DFT results

Cs2RbI3 [I4/mmm] | PBEsol | cell volume 642.6 Å³ | number of formula units Z 2
Ba₂BiTaO₆ [P4/mmm] | PBE | unit cell volume 162.7 Å³ | number of formula units Z 1
Ga6AsP2Sb3 [C2/m] | BEEF-vdW | cell volume V (Z = 2) 519.9 Å³
Ti₂AgAl₃ [P2/m] | EAM (force field) (remark: doubtful: it relaxed to a cell whose proportions differ from the given one's by over 8%) | volume of the unit cell 104.5 Å³ | number of formula units Z 1 | volume per atom 17.42 Å³
hcp Au [P63/mmc] | PBE | cell volume V (2 atoms) 36.48 Å³
Zn2SeTe [R3m] | r2SCAN | cell volume V (hexagonal axes) 307.4 Å³ | number of formula units Z 3
CdZn₄O₅ [Pna2₁] | HSE06 | cell volume 507.6 Å³ | number of formula units Z 4
BaTh2Sb4Te2 [I4/mmm] | r²SCAN+rVV10 | volume of the conventional unit cell 581.8 Å³ | number of formula units Z 2